| crystal | symmetry | functional | centroid of the Ti-projected phonon DOS [cm-1] | centroid of the Sn-projected phonon DOS [cm-1] | centroid of the O-projected phonon DOS [cm-1] |
|---|---|---|---|---|---|
| TiSn3O8 | Immm | r2SCAN | 289 | 211 | 460 |